DFT results

YScAgAu in F-43m, cubic was studied in r²SCAN, where its ωp equals 4.42 eV, its root-mean-square Fermi velocity equals 5.15 ×10⁵ m/s and its figure of merit ρ0λ equals 13.5 ×10⁻¹⁶ Ω m². Within r²SCAN, LaPd2Ge2 in I4/mmm, tetragonal is found to have an ωp of 5.14 eV, a root-mean-square Fermi velocity of 6.15 ×10⁵ m/s, a figure of merit ρ0λ of 12.3 ×10⁻¹⁶ Ω m², a minimum unscreened plasma frequency of 4.51 eV, a largest intraband plasma frequency of 6.21 eV and a ρλ along the most favorable axis of 8.83 ×10⁻¹⁶ Ω m². CaZn2Ga in Amm2 was studied in r²SCAN, where its ωp equals 4.31 eV, its root-mean-square Fermi velocity equals 6.57 ×10⁵ m/s, its figure of merit ρ0λ equals 18.4 ×10⁻¹⁶ Ω m², its minimum unscreened plasma frequency equals 3.62 eV, its largest intraband plasma frequency equals 5.21 eV and its ρλ along the most favorable axis equals 12.9 ×10⁻¹⁶ Ω m². Within r²SCAN, MnPt2Cu in I4/mmm is found to have an ωp of 5.39 eV, a root-mean-square Fermi velocity of 6.52 ×10⁵ m/s, a figure of merit ρ0λ of 11.5 ×10⁻¹⁶ Ω m², a minimum unscreened plasma frequency of 5.05 eV, a largest intraband plasma frequency of 5.55 eV and a ρλ along the most favorable axis of 10.7 ×10⁻¹⁶ Ω m². Ce2YNi2Si2 in R-3m, rhombohedral was studied in r²SCAN, where its ωp equals 2.03 eV, its root-mean-square Fermi velocity equals 2.12 ×10⁵ m/s, its figure of merit ρ0λ equals 29.6 ×10⁻¹⁶ Ω m², its minimum unscreened plasma frequency equals 1.92 eV, its largest intraband plasma frequency equals 2.08 eV and its ρλ along the most favorable axis equals 28.5 ×10⁻¹⁶ Ω m². Ba2MnPd3As4 in P-4m2 was studied in r²SCAN, where its ωp equals 2.93 eV, its root-mean-square Fermi velocity equals 4.05 ×10⁵ m/s, its figure of merit ρ0λ equals 26.7 ×10⁻¹⁶ Ω m², its minimum unscreened plasma frequency equals 1.17 eV, its largest intraband plasma frequency equals 3.49 eV and its ρλ along the most favorable axis equals 19.0 ×10⁻¹⁶ Ω m². Within r²SCAN, NbVW2 in Immm, orthorhombic is found to have an ωp of 7.05 eV, a root-mean-square Fermi velocity of 6.10 ×10⁵ m/s, a figure of merit ρ0λ of 6.74 ×10⁻¹⁶ Ω m², a minimum unscreened plasma frequency of 6.53 eV, a largest intraband plasma frequency of 7.40 eV and a ρλ along the most favorable axis of 6.36 ×10⁻¹⁶ Ω m². Hf4IrGa3 in Pmm2, orthorhombic was studied in r²SCAN, where its ωp equals 3.50 eV, its root-mean-square Fermi velocity equals 4.31 ×10⁵ m/s, its figure of merit ρ0λ equals 18.1 ×10⁻¹⁶ Ω m², its minimum unscreened plasma frequency equals 2.21 eV, its largest intraband plasma frequency equals 4.05 eV and its ρλ along the most favorable axis equals 14.0 ×10⁻¹⁶ Ω m². Within r²SCAN, Ca2MgIr3 in P63/mmc is found to have an ωp of 3.07 eV, a root-mean-square Fermi velocity of 2.64 ×10⁵ m/s, a figure of merit ρ0λ of 16.2 ×10⁻¹⁶ Ω m², a minimum unscreened plasma frequency of 1.57 eV, a largest intraband plasma frequency of 3.59 eV and a ρλ along the most favorable axis of 12.0 ×10⁻¹⁶ Ω m². Ba3Au8Sn3 in C2/m was studied in r²SCAN, where its ωp equals 3.67 eV, its root-mean-square Fermi velocity equals 5.66 ×10⁵ m/s, its figure of merit ρ0λ equals 21.8 ×10⁻¹⁶ Ω m², its minimum unscreened plasma frequency equals 3.08 eV, its largest intraband plasma frequency equals 4.38 eV and its ρλ along the most favorable axis equals 15.3 ×10⁻¹⁶ Ω m². Cu2GaTe2S in Cc, monoclinic was studied in r²SCAN, where its ωp equals 2.57 eV, its root-mean-square Fermi velocity equals 3.71 ×10⁵ m/s, its figure of merit ρ0λ equals 30.0 ×10⁻¹⁶ Ω m², its minimum unscreened plasma frequency equals 2.28 eV, its largest intraband plasma frequency equals 2.78 eV and its ρλ along the most favorable axis equals 26.2 ×10⁻¹⁶ Ω m². Within r²SCAN, Zr3Nb2Ga3 in P63/mcm is found to have an ωp of 2.52 eV, a root-mean-square Fermi velocity of 3.22 ×10⁵ m/s, a figure of merit ρ0λ of 29.3 ×10⁻¹⁶ Ω m², a minimum unscreened plasma frequency of 2.22 eV, a largest intraband plasma frequency of 3.05 eV and a ρλ along the most favorable axis of 24.3 ×10⁻¹⁶ Ω m². La2In3Sn in Pmm2, orthorhombic was studied in r²SCAN, where its ωp equals 3.24 eV, its root-mean-square Fermi velocity equals 5.23 ×10⁵ m/s, its figure of merit ρ0λ equals 25.7 ×10⁻¹⁶ Ω m², its minimum unscreened plasma frequency equals 2.75 eV, its largest intraband plasma frequency equals 3.54 eV and its ρλ along the most favorable axis equals 21.9 ×10⁻¹⁶ Ω m². TiNiAu in I4mm, tetragonal was studied in r²SCAN, where its ωp equals 3.85 eV, its root-mean-square Fermi velocity equals 4.49 ×10⁵ m/s, its figure of merit ρ0λ equals 15.8 ×10⁻¹⁶ Ω m², its minimum unscreened plasma frequency equals 2.69 eV, its largest intraband plasma frequency equals 4.31 eV and its ρλ along the most favorable axis equals 13.4 ×10⁻¹⁶ Ω m². Within r²SCAN, BaAg8Al4 in I4/mmm, tetragonal is found to have an ωp of 4.81 eV, a root-mean-square Fermi velocity of 6.80 ×10⁵ m/s, a figure of merit ρ0λ of 15.6 ×10⁻¹⁶ Ω m², a minimum unscreened plasma frequency of 4.54 eV, a largest intraband plasma frequency of 5.31 eV and a ρλ along the most favorable axis of 12.8 ×10⁻¹⁶ Ω m². ScZrAl2 in P4/mmm, tetragonal was studied in r²SCAN, where its ωp equals 4.33 eV, its root-mean-square Fermi velocity equals 4.25 ×10⁵ m/s, its figure of merit ρ0λ equals 12.7 ×10⁻¹⁶ Ω m², its minimum unscreened plasma frequency equals 3.76 eV, its largest intraband plasma frequency equals 4.59 eV and its ρλ along the most favorable axis equals 11.3 ×10⁻¹⁶ Ω m².